formula & symmetry & theory & DMFT magnetic-ion character of the band-edge states (lesser of the two edge values, 0 if there is no gap or a broad band defines it) [%] & electronic heat capacity coefficient by DMFT [mJ/(mol K²)] \\
\hline
monoclinic WTi$_{3}$ & #11 & PBEsol+DMFT at 600 K with a fixed double counting & 0.00 & 17.52 \\